According to rVV10, Ge3Ga3Sb3SeS2 (P31m) (under uniaxial strain of +2% in the [11-20] direction) has a frequency of the lowest Γ-point optical mode (negative values denote imaginary frequencies) of 50.43 cm⁻¹.

At the PBEsol level, Hf4PtPd (P4/mmm) shows a frequency of the lowest Γ-point optical mode (negative values denote imaginary frequencies) of 62.34 cm⁻¹.

At the PET-OMat-S (machine-learned potential) level, Ti4CrAlN2 (P-6m2) shows a frequency of the lowest Γ-point optical mode (negative values denote imaginary frequencies) of 60.11 cm⁻¹.

At the r2SCAN level, Cd2ZnSe2Te (P3m1) shows a frequency of the lowest Γ-point optical mode (negative values denote imaginary frequencies) of 31.10 cm⁻¹, a mean κ_lat (T = 300 K) of 6.683 W/m·K, a κph(300 K) perpendicular to the c axis of 6.946 W/m·K, a lattice thermal conductivity in the c direction at 300 K of 6.157 W/m·K and a κl,avg (300 K, no isotope scattering) of 6.827 W/m·K.